| Crystal | Space group | System | Method | Thermopower S with 1e+18 carriers/cm³ at room temperature [uV/K] | Thermopower S with 1e+19 carriers/cm³ at room temperature [uV/K] | Thermopower S with 1e+20 carriers/cm³ at room temperature [uV/K] |
|---|---|---|---|---|---|---|
| magnesium zinc telluride MgZnTe2 | No. 156 | conduction electrons | r2SCAN+SOC | -254 | -95 | -27 |